| Formula | Space group | System | Method | Remark | Calculated bandgap energy [eV] |
|---|---|---|---|---|---|
| RhAl3 | Pm-3n | - | HSE06 hybrid DFT | - | 0.00 |
| MnP-type RuP | - | - | HSE06 hybrid DFT | - | 0.00 |
| PuPdSn | P6$_3$/mmc, No. 194 | - | HSE06 hybrid DFT | - | 0.00 |
| Ir2CoPt | R3m | (11-20) surface, 4.0 Å film | HISS | - | 0.00 |
| Mg$_5$Si$_3$As$_6$Te$_2$ | I$\bar{4}$3m, No. 217 | - | HSE06 hybrid DFT | - | 1.79 |
| Cd4MgHgBe2Te8 | Imm2 | - | PBE0 | - | 2.34 |
| YMoO$_3$ | Pnma, No. 62 | - | HSE06 hybrid DFT | - | 2.67 |
| Nb$_5$W$_4$Co | P4/mmm, No. 123 | - | N12 | not the ground state; doubtful | 0.00 |
| RbCdIrH$_6$ | F$\bar{4}$3m, No. 216 | - | HSE06 hybrid DFT | - | 3.97 |
| MgCdY$_6$Si$_4$ | P4/mmm, No. 123 | on the lattice of MgCdY6Al4 | HSE06 hybrid DFT | - | 0.00 |
| half-Heusler TiPtGe | F$\bar{4}$3m, No. 216 | +1.5% uniaxial strain along [110], other dimensions held | B1WC | - | 1.73 |
| Na$_2$SeO$_4$ | Fddd, No. 70 | - | HSE06 hybrid DFT | - | 5.69 |
| YAg$_4$Al | F$\bar{4}$3m, No. 216 | - | DFT (PBEsol) | - | 0.00 |
| SrAt$_3$ | P2$_1$/m, No. 11 | - | HSE06 hybrid DFT | - | 0.00 |
| Bi2MgO4 | P4/ncc | - | HSE06 hybrid DFT | - | 3.66 |
| FeCoZn | I4mm, No. 107 | - | r2SCAN meta-GGA | - | 0.00 |
| CuAlTe0.5S1.5 | I-42d | random alloy | HSE06 hybrid DFT | - | 2.34 |
| KMgCl$_3$ | P4/mbm, No. 127 | - | HSE06 hybrid DFT | - | 6.00 |
| Hf$_2$ZrNi$_4$Sb$_4$ | I$\bar{4}$2m, No. 121 | - | HSE06 hybrid DFT | - | 0.86 |
| TlAuI$_6$ | P$\bar{1}$, No. 2 | - | HSE06 hybrid DFT | - | 1.22 |
| Rb$_2$LiSnAs$_2$ | Ibam, No. 72 | - | HSE06 hybrid DFT | - | 0.00 |
| Hf$_2$Ti$_3$Cu$_2$ | R3m, No. 160 | - | r2SCAN meta-GGA | - | 0.00 |
| ScAlO$_3$ perovskite | - | - | GW (G0W0@r2SCAN) | - | 7.70 |
| C15H15N3O2 | P-1 | at 2 GPa | HSE06+D3(BJ) | - | 1.84 |